First-principles data

According to r2SCAN+rVV10, Rb2PbI2Br2 (No. 139) has a calculated E_gap of 2.35 eV.
According to r2SCAN+U, RaNiOsO6 (No. 149) has an average electron effective mass of 1.20 m0.
According to r2SCAN+U, NaIn2UBr6 (No. 146) has a ΔE_hull of 28 meV/atom and a D_calc of 4.41 g/cc.
At the r2SCAN+rVV10 with HSE06 band edges level, a Te-site vacancy (V_Te) in Ga2TeS2 (No. 9) (remark: further charges may be stable) shows a (2+/0) level relative to the valence band maximum of 0.76 eV, a (2+/0) level's depth below the conduction band minimum of 1.77 eV, a (0/2−) level relative to the valence band maximum of 1.63 eV and a (0/2−) level's depth below the conduction band minimum of 0.90 eV.
According to r2SCAN+rVV10, Cs3CePm2S6 (C2/m) has a μ_Ce (excl. Pm 4f moments) of 0.99 μB.
According to r²SCAN, MgNi2PdN (P4/mmm) has a G-modulus of 66.3 GPa, an E-modulus of 176 GPa, a lateral contraction ratio ν of 0.33, a D_calc of 7.49 g/cc, a bulk modulus of 167 GPa and a universal anisotropy index A^U of 0.59.
According to r2SCAN+rVV10, BaMgBiSb (No. 139) has an unscreened intraband plasma energy of 3.24 eV, a minimum unscreened ħω_p over polarizations of 0.17 eV, a ħω of the lowest plasmon of 1.67 eV, a spectral width of the transmission window above the plasmon of 0.00 eV, a solar absorptance of an opaque sample of 56 % and a VLT (10 nm film) of 57 %.
At the HSE06 + SOC level, electron transport in Ca2MgAl2Si3O12 (No. 1) shows a S at carrier concentration 1e+18 cm⁻³ and T = 300 K of -388 uV/K, a S at carrier concentration 1e+19 cm⁻³ and T = 300 K of -198 uV/K and a S at carrier concentration 1e+20 cm⁻³ and T = 300 K of -61 uV/K.
At the r²SCAN level, Ti3Zn2Al (No. 123) shows a calculated E_gap of 0.00 eV.
At the r²SCAN level, HfMo2 (No. 194) shows a CIE 1976 lightness of 84, a CIELAB a* (+ red, − green) of 0.00, a b* of 3 and a metric chroma C*_ab of 3.
At the r²SCAN level, GaAlAsP (No. 160) (absolute temperature 600 K) shows a κ_lat of 22 W/(m K), a κ_L (isotopically pure) of 22 W/(m K), a lattice thermal conductivity at a crystallite size of 100 nm of 10 W/(m K), a phononic thermal diffusivity of 12 mm²/s, a ρc_v of 1.85 MJ/(m³ K) and a heat-capacity-weighted anharmonic linewidth-to-frequency ratio in percent of 1.2.
At the r2SCAN + SOC level, valence-band holes in rhombohedral holmium oxide fluoride shows a maximum power factor divided by relaxation time at room temperature of 18 ×10¹⁰ W/(m K² s), a maximum power factor divided by relaxation time at 600 K of 31 ×10¹⁰ W/(m K² s) and a maximum power factor divided by relaxation time at 900 K of 35 ×10¹⁰ W/(m K² s).
At the rVV10 level, a free-standing 2D crystal of Hf3Se2 (No. 139) (3-layer-thick film) shows a cleavage energy of 0.57 J/m^2.
At the r2SCAN+rVV10 level, ZnCl2 (zinc(II) chloride) (No. 136) shows a ΔH_f of -1.36 eV atom⁻¹. When ZnCl2 (phase not stated) is measured, the formation enthalpy is -416 kJ/mol, or -1.44 eV/atom (298 K).
At the r2SCAN with HSE06 band edges level, N on O's site in Dy2O3 (Ia-3) shows a PL band width W(300 K) for electron capture by the 0 state of 0.62 eV.
At the r2SCAN+rVV10 level, CsRbGeCl4 (No. 107) shows an electron occupation of the 5p subshell per cesium atom of 6.0, an occupied Cs 5p band center relative to the valence band maximum of -8.20 eV, an electron occupation of the 4p subshell per rubidium atom of 6.0, an occupied Rb 4p band center relative to the valence band maximum of -10.98 eV, an electron occupation of the 4s subshell per germanium atom of 1.9 and an occupied Ge 4s band center relative to the valence band maximum of -6.68 eV.
According to r2SCAN+rVV10, a Sr(0001)/BAs(110) junction (remark: this method failed a lab check: work of separation) has a work of interfacial separation of 1.64 J/m^2.
At the HSE06+D3(BJ) level, Ga2I3Br (No. 5) shows an average electron effective mass of 0.33 m0.
According to HSE06+BSE, K2NiH4 (No. 139) ([001], [100] shear strain component = +1.5%) has an excitation energy of the lowest-lying bright excitonic state of 1.717 eV.
At the r2SCAN+U+rVV10 level, KMnSnCl5 (No. 15) shows an average K Bader charge of 0.88 e, an average Mn Bader charge of 1.41 e, an average Sn Bader charge of 1.36 e and an average Cl Bader charge of -0.73 e.
According to r2SCAN+rVV10, Rb2LaThS4 (P2/m) has a ρλ along the worst axis of 43.5 ×10⁻¹⁶ Ω m².
At the r²SCAN level, Pt5B2 (C2/c) shows an absorption cross section per unit volume of a small sphere in water from 400 to 700 nm of 18 μm²/μm³ and an absorption cross section per unit volume of a small sphere in water from 700 to 1350 nm of 4.5 μm²/μm³.
At the HSE06 level, K2PaNpSe4 (No. 10) shows a calculated band gap in one spin channel of 3.22 eV.
According to r2SCAN+U, Li4MnPtO6 (No. 5) has a μ_Mn of 2.66 μB.
According to r²SCAN, a-N28Ti28Mg23Cu21 (remark: a learned potential made the glass; the alloy has partly unmixed; some cells are partly ordered) has a material density of 4.50 g/cc.
At the r²SCAN level, Nb2VFe (No. 123) shows a ρλ along the worst axis of 8.76 ×10⁻¹⁶ Ω m².
According to r2SCAN + SOC, valence-band holes in skippenite (Bi2TeSe2) (No. 166) (remark: The undoped crystal's own electrons and holes change the coefficient by 10 μV/K or more up to 10¹⁹ per cm³ at 300 K, up to 10²⁰ at 600 K and up to 10²⁰ at 900 K, and the second set's often at heavier doping and lower temperature too. Those values, of which some even have their sign reversed, hang on the gap, and on giving electrons and holes the same relaxation time. r2SCAN usually makes a gap too narrow. HSE06 gives these bands a gap of 0.19 eV) has a S at carrier concentration 1e+19 cm⁻³ and T = 600 K of 83 uV/K, a S at carrier concentration 1e+20 cm⁻³ and T = 600 K of 231 uV/K and a S at carrier concentration 1e+21 cm⁻³ and T = 600 K of 114 uV/K.
At the PBEsol level, Ce2Pt4ZnAl3 (No. 115) (lattice fixed to that of Ce2Pt4ZnSn3) shows a mean nearest-neighbour (NN) spacing of 2.742 Å and an average Al-site bond length (first coordination sphere) of 2.594 Å.
At the r2SCAN+rVV10 level, Y2N (No. 164) shows a stiffness matrix element C11 of 197 GPa, a stiffness matrix element C12 of 50.7 GPa, a stiffness matrix element C13 of 28.2 GPa, a stiffness matrix element C33 of 159 GPa, a stiffness matrix element C44 of 18.4 GPa and a stiffness matrix element C14 of -7.6 GPa.
At the HSE06 level, MgGeZn4O6 (No. 143) (lattice fixed to that of MgCdZn4O6) (remark: doubtful: a control may not isolate what it is meant to, or may not be quite as described) shows a calculated lowest direct band-gap energy E_dir of 2.740 eV.
At the r2SCAN+rVV10 level, SiNF (Pmn21) (at 600 K) shows a median mean free path (MFP) of heat-conducting phonons of 8.4 nm, a v_median of heat-carrying phonons of 5.3 km s⁻¹ and a median relaxation time τ of the heat carriers of 1.5 ps.
According to PET-MAD-S 1.6 (machine-learned potential), Ge3Sn2SiN8 (Pm) has a softest optical mode frequency at q = 0 (negative if unstable) of 82.16 cm⁻¹.